{"compound": "(101) scheelite-type NaTcO₄ surface", "method": "r2SCAN+rVV10", "remark": "about 1.1 eV more on a face of like energy", "surface semi-local DFT electron affinity (EA) [eV]": 4.16, "depth of the valence band maximum below the vacuum level in semilocal DFT [eV]": 7.24}
{"compound": "F-43m GaSb (110)/I-42d AgAlTe₂ (110) heterointerface", "method": "r2SCAN+rVV10", "remark": "not checked against measurements", "E_v(GaSb) - E_v(AgAlTe₂) [eV]": 0.72, "E_c(GaSb) - E_c(AgAlTe₂) [eV]": -0.56}